Simulation summary

crystal & symmetry & functional & result \\
\hline
Y2Ni3Ga6 & P-62m, No. 189 & r²SCAN & mean atoms-in-molecules (AIM) charge on Y 1.74 e; mean atoms-in-molecules (AIM) charge on Ni -0.86 e; mean atoms-in-molecules (AIM) charge on Ga -0.15 e \\
Sn3AsTe2 & I4/mmm & r2SCAN+rVV10 & mean atoms-in-molecules (AIM) charge on Sn 0.68 e; mean atoms-in-molecules (AIM) charge on As -0.80 e; mean atoms-in-molecules (AIM) charge on Te -0.62 e \\
Y3CuZn3 & C2/m, No. 12 & r²SCAN & mean atoms-in-molecules (AIM) charge on Y 1.51 e; mean atoms-in-molecules (AIM) charge on Cu -0.92 e; mean atoms-in-molecules (AIM) charge on Zn -1.20 e \\
RbCaZnF6 & Imma, No. 74 & r²SCAN & mean atoms-in-molecules (AIM) charge on Rb 0.93 e; mean atoms-in-molecules (AIM) charge on Ca 1.70 e; mean atoms-in-molecules (AIM) charge on Zn 1.72 e; mean atoms-in-molecules (AIM) charge on F -0.72 e \\
C16H18O8Zn & C2, No. 5 & r2SCAN+rVV10 & mean atoms-in-molecules (AIM) charge on Zn 1.41 e; mean atoms-in-molecules (AIM) charge on H 0.20 e; mean atoms-in-molecules (AIM) charge on C 0.31 e; mean atoms-in-molecules (AIM) charge on O -1.24 e \\
Ni3Sb2Se2 & C2/m & r²SCAN & mean atoms-in-molecules (AIM) charge on Ni 0.11 e; mean atoms-in-molecules (AIM) charge on Sb 0.28 e; mean atoms-in-molecules (AIM) charge on Se -0.44 e \\
sodium silanide & Pnma, No. 62 & r²SCAN & mean atoms-in-molecules (AIM) charge on Na 0.87 e; mean atoms-in-molecules (AIM) charge on Si 1.36 e; mean atoms-in-molecules (AIM) charge on H -0.75 e \\
Zr2RhZn2In6 & P4/mmm, No. 123 & r²SCAN & mean atoms-in-molecules (AIM) charge on Zr 1.21 e; mean atoms-in-molecules (AIM) charge on Rh -0.95 e; mean atoms-in-molecules (AIM) charge on Zn -0.43 e; mean atoms-in-molecules (AIM) charge on In -0.10 e \\
LaYPd4Ge2 & P-6m2, No. 187 & r²SCAN & mean atoms-in-molecules (AIM) charge on La 1.59 e; mean atoms-in-molecules (AIM) charge on Y 1.81 e; mean atoms-in-molecules (AIM) charge on Pd -0.78 e; mean atoms-in-molecules (AIM) charge on Ge -0.13 e \\
YNiAu & C2/m, No. 12 & r²SCAN & mean atoms-in-molecules (AIM) charge on Y 1.72 e; mean atoms-in-molecules (AIM) charge on Ni -0.64 e; mean atoms-in-molecules (AIM) charge on Au -1.08 e \\
cesium magnesium fluoride & Pm-3m, No. 221 & r²SCAN & mean atoms-in-molecules (AIM) charge on Cs 0.90 e; mean atoms-in-molecules (AIM) charge on Mg 1.80 e; mean atoms-in-molecules (AIM) charge on F -0.90 e \\
Y2Ir4ZnGa3 & P-4m2, No. 115 & r²SCAN & mean atoms-in-molecules (AIM) charge on Y 1.88 e; mean atoms-in-molecules (AIM) charge on Ir -1.34 e; mean atoms-in-molecules (AIM) charge on Zn 0.32 e; mean atoms-in-molecules (AIM) charge on Ga 0.43 e \\